With DFT (r2SCAN), we obtain for copper fluoride (CuF2) (#60) a shortest Cu–F distance of 1.90 Å.